Ca2P2O7 (P21/c), electrons; HSE06 + spin-orbit coupling; Seebeck coefficient at 600 K (doping 1e+18 per cm³) -496 μV/K; Seebeck coefficient at 600 K (doping 1e+19 per cm³) -301 μV/K; Seebeck coefficient at 600 K (doping 1e+20 per cm³) -126 μV/K